{"compound": "Rb2PdBr5", "space_group": "P4/mmm, tetragonal", "method": "HSEsol", "computed band gap [eV]": 1.04}
{"compound": "In(TeO3)F", "space_group": "P21/c, monoclinic", "method": "r²SCAN, of the electrons alone, at long wavelengths", "birefringence": 0.213, "refractive index": 1.940}
{"compound": "Ni2CuGa4", "space_group": "P4/mmm", "method": "r2SCAN", "bulk modulus [GPa]": 132}
{"compound": "SnSbTe", "space_group": "P3m1, trigonal", "method": "r2SCAN", "computed least direct gap [eV]": 0.47}
{"compound": "CuGaI4", "space_group": "I-4, tetragonal", "method": "r2SCAN", "density [g/cm³]": 4.69, "energy above competing phases [meV/atom]": -32, "cohesive energy [eV/atom]": 2.44}
{"compound": "YRh2B6", "space_group": "Immm, orthorhombic", "method": "r2SCAN", "magnetic moment [μB per atom]": 0.00}
{"compound": "antifluorite lithium telluride", "method": "PBE", "computed band gap [eV]": 2.47}
{"compound": "IrGa3", "space_group": "Cmcm, orthorhombic", "method": "r2SCAN", "density [g/cm³]": 9.73, "energy above competing phases [meV/atom]": 128, "cohesive energy [eV/atom]": 4.19, "states at Fermi level [per eV per atom]": 0.36}